Calculated properties

GFN1-xTB (tight binding) predicts that In2GaAl4PAs6 (space group Cm) has a unit cell volume of 640.8 Å³ and a number of atoms in the cell of 28. GGA-PBEsol predicts that NaCl-type GaN has a unit cell volume (8 atoms) of 75.26 Å³. GGA-PBE predicts that GeSiN2O (space group P2_1) has a unit cell volume (Z = 2) of 132.0 Å³. r²SCAN+rVV10 gives Ge2AsTe4 (space group C2/m) a unit cell volume (14 atoms) of 392.1 Å³. PBE+U predicts that Cs2Mn2ZnO4 (space group C2/c) has a unit cell volume of 662.8 Å³ and a number of formula units Z of 4. r²SCAN+rVV10 predicts that PdIn2GeTe5 (space group P2_1) has a unit cell volume of 2269 Å³ and a number of formula units Z of 8. GGA-PBEsol gives FePb (space group Cmmm) a unit cell volume of 229.4 Å³, a number of formula units Z of 6 and a volume per atom of 19.12 Å³. PET-OMat-S (machine-learned potential) gives In3Al4P3As4 (space group R3m) a unit cell volume (hexagonal axes) of 1038 Å³, a number of formula units Z of 3 and a volume per atom of 24.72 Å³. GFN1-xTB (tight binding) gives In2Al3P2As3 (space group R3m) a unit cell volume (hexagonal axes) of 703.4 Å³, a number of atoms in the cell of 30 and a volume per atom of 23.45 Å³. rev-vdW-DF2 predicts that CdCl2 (space group R-3m) has a unit cell volume (hexagonal axes) of 224.0 Å³, a number of formula units Z of 3 and a volume per atom of 24.89 Å³. GGA-PBE gives SnCSiO6 (space group P2) a unit cell volume of 120.2 Å³ and a number of formula units Z of 1. GGA-PBEsol gives Ba2LaFeO6 (space group Fm-3m) (remark: not the ground state) a unit cell volume of 577.4 Å³, a number of atoms in the cell of 40 and a volume per atom of 14.43 Å³. r²SCAN predicts that Ti2Co3Pt3 (space group Pmmm) has a unit cell volume (8 atoms) of 107.3 Å³. r²SCAN predicts that Mn (space group Pm-3n) has a unit cell volume (8 atoms) of 83.93 Å³. r²SCAN predicts that K2PdBr4 (space group I4/mmm) has a unit cell volume (14 atoms) of 477.7 Å³ and a volume per atom of 34.12 Å³. GGA-PBEsol predicts that Ba2FeNiF8 (space group Cm) has a unit cell volume (Z = 2) of 350.0 Å³. r²SCAN gives GaAl6Sb7 (space group R3m) a unit cell volume (hexagonal axes) of 1234 Å³, a number of formula units Z of 3 and a volume per atom of 29.39 Å³. DFT-LDA gives Sr3ZnN2O (space group P4/mmm) a unit cell volume of 122.2 Å³ and a number of atoms in the cell of 7. r²SCAN gives CoB (space group Cmcm) a unit cell volume of 60.99 Å³ and a number of formula units Z of 4. PET-OMAD-S (machine-learned potential) gives Co2C (space group Pnnm) a unit cell volume of 52.58 Å³ and a number of atoms in the cell of 6. r²SCAN predicts that NbV2P (space group P42/n) has a unit cell volume of 451.2 Å³, a number of atoms in the cell of 32 and a volume per atom of 14.10 Å³. GGA-PBEsol gives H4MnAs3NS6 (space group R3) a unit cell volume (hexagonal axes) of 759.4 Å³ and a number of formula units Z of 3. r²SCAN+rVV10 gives CsAuPaTe3 (space group Cmcm) a unit cell volume (24 atoms) of 853.0 Å³. r²SCAN gives TaRhPdZn (space group I-4m2) a unit cell volume of 118.2 Å³ and a number of atoms in the cell of 8.